First-principles data

Co2HfGe (Fm-3m) by r2SCAN, harmonic → ratio of the lowest phonon gap's upper edge to its lower (1 if there is no gap) by r2SCAN 1, zero-point energy by r2SCAN 32.6 meV per atom, vibrational entropy at 298 K by r2SCAN 124.0 J/(mol K)
La3Zn2 (I4/mmm) by DFT (r2SCAN) → energy above hull 4 meV/atom, cohesive energy 3.22 eV/atom, states at Fermi level 0.88 per eV per atom, unenhanced Sommerfeld coefficient 10.40 mJ/(mol K²), density 6.34 g/cm³
La6BiP2S3 (C2/m) by r2SCAN+rVV10 → energy above hull 55 meV/atom, cohesive energy 5.73 eV/atom, states at Fermi level 0.37 per eV per atom, unenhanced Sommerfeld coefficient 10.4 mJ/(mol K²), density 5.96 g/cm³, formation energy with spin-orbit coupling -2.044 eV/atom
Mg2Rh3Te (P-3m1) by DFT (r2SCAN) → energy above hull 81 meV/atom, cohesive energy 4.13 eV/atom, states at Fermi level 0.53 per eV per atom, unenhanced Sommerfeld coefficient 7.44 mJ/(mol K²), density 8.63 g/cm³, formation energy with spin-orbit coupling -0.456 eV/atom
FeCo6Ga5 (Cmmm) by DFT (r2SCAN) → vibrational entropy (50 K) 16 J/(mol K), vibrational entropy (100 K) 85 J/(mol K), vibrational entropy (200 K) 232 J/(mol K), vibrational entropy (298 K) 337 J/(mol K), vibrational entropy (600 K) 538 J/(mol K), vibrational entropy (1000 K) 688 J/(mol K)
V2RhPd5 (Pbam) by DFT (r2SCAN) → energy above hull 31 meV/atom, cohesive energy 4.68 eV/atom, states at Fermi level 0.85 per eV per atom, unenhanced Sommerfeld coefficient 16.00 mJ/(mol K²), density 10.64 g/cm³
Mo2Mn4Zn3C3 (C2/c) by DFT (r2SCAN) → energy above hull 54 meV/atom, cohesive energy 4.36 eV/atom, states at Fermi level 0.14 per eV per atom, unenhanced Sommerfeld coefficient 4.0 mJ/(mol K²), density 7.44 g/cm³
anti-PbCl2-type Cs2Se by r2SCAN+rVV10 → vibrational entropy (50 K) 47.7 J/(mol K), vibrational entropy (100 K) 91.5 J/(mol K), vibrational entropy (200 K) 141.0 J/(mol K), vibrational entropy (298 K) 170.4 J/(mol K), vibrational entropy (600 K) 222.6 J/(mol K), vibrational entropy (1000 K) 260.7 J/(mol K)
Ta2Ru5SiB2 (P4/mbm) by DFT (r2SCAN) → energy above hull 0.0 meV/atom, cohesive energy 7.13 eV/atom, states at Fermi level 0.29 per eV per atom, unenhanced Sommerfeld coefficient 6.9 mJ/(mol K²), density 12.21 g/cm³, formation energy with spin-orbit coupling -0.681 eV/atom
CoVI6 (C2/m) by r2SCAN+U+rVV10 → energy above hull 92 meV/atom, states at Fermi level 0.76 per eV per atom, unenhanced Sommerfeld coefficient 14.32 mJ/(mol K²), density 5.30 g/cm³, formation energy with spin-orbit coupling -0.309 eV/atom
HfPtAl2 (Cmcm) by DFT (r2SCAN) → energy above hull 49 meV/atom, cohesive energy 5.72 eV/atom, states at Fermi level 0.31 per eV per atom, unenhanced Sommerfeld coefficient 2.92 mJ/(mol K²), density 10.55 g/cm³, formation energy with spin-orbit coupling -0.915 eV/atom
Fe-alloyed Ni3Sn4 (Fe site fraction 3/9 on the Ni sublattice) by DFT (r2SCAN) → volume change on forming from the elements -10.8 %, heat of formation -0.141 eV/atom, energy above competing phases 0.023 eV/atom
r-TiAl2, at 15 GPa by PBEsol+DMFT → electronic heat capacity coefficient γ 2.322 mJ/(mol K²)
BaCu5Ga7 (Imm2) by DFT (r2SCAN) → energy above hull 116 meV/atom, cohesive energy 3.34 eV/atom, states at Fermi level 0.27 per eV per atom, unenhanced Sommerfeld coefficient 8.3 mJ/(mol K²), density 7.56 g/cm³
Y2PtAu (Amm2) by DFT (r2SCAN) → energy above hull 10 meV/atom, cohesive energy 5.49 eV/atom, states at Fermi level 0.57 per eV per atom, unenhanced Sommerfeld coefficient 5.36 mJ/(mol K²), density 10.31 g/cm³, formation energy with spin-orbit coupling -1.157 eV/atom
TiCo4Ga3 (Pmmm) by PBEsol+DMFT → electronic heat capacity coefficient γ 12.584 mJ/(mol K²)
Sr2BiNiO6 (P21/c) by r2SCAN+U → energy above hull 57 meV/atom, states at Fermi level 0.02 per eV per atom, unenhanced Sommerfeld coefficient 0.5 mJ/(mol K²), density 6.91 g/cm³, formation energy with spin-orbit coupling -1.890 eV/atom
LiNdP4O12 (C2/c) by DFT (r2SCAN) → vibrational entropy (50 K) 20 J/(mol K), vibrational entropy (100 K) 70 J/(mol K), vibrational entropy (200 K) 182 J/(mol K), vibrational entropy (298 K) 281 J/(mol K), vibrational entropy (600 K) 513 J/(mol K), vibrational entropy (1000 K) 718 J/(mol K)
ZrPtGe (F-43m) by r2SCAN, harmonic → ratio of the lowest phonon gap's upper edge to its lower (1 if there is no gap) by r2SCAN 1.11, zero-point energy by r2SCAN 30.4 meV per atom, vibrational entropy at 298 K by r2SCAN 99.9 J/(mol K)
Zr2V2B3 (C2/m) by PBEsol+DMFT → electronic heat capacity coefficient γ 10.794 mJ/(mol K²)
W2NbAl5 (I4/mmm) by PBEsol+DMFT → electronic heat capacity coefficient γ 10.952 mJ/(mol K²)
LaPtAl2Si (I4mm) by DFT (r2SCAN) → energy above hull 0.0 meV/atom, cohesive energy 5.33 eV/atom, states at Fermi level 0.25 per eV per atom, unenhanced Sommerfeld coefficient 3.00 mJ/(mol K²), density 7.08 g/cm³, formation energy with spin-orbit coupling -1.032 eV/atom
Ba3RhAu (P21/m) by DFT (r2SCAN) → energy above hull 33 meV/atom, cohesive energy 3.42 eV/atom, states at Fermi level 0.45 per eV per atom, unenhanced Sommerfeld coefficient 5.30 mJ/(mol K²), density 6.15 g/cm³, formation energy with spin-orbit coupling -0.411 eV/atom
V4W3 (I4/mmm) by DFT (r2SCAN) → energy above hull 17 meV/atom, cohesive energy 6.14 eV/atom, states at Fermi level 1.03 per eV per atom, unenhanced Sommerfeld coefficient 17.01 mJ/(mol K²), density 12.48 g/cm³, formation energy with spin-orbit coupling -0.046 eV/atom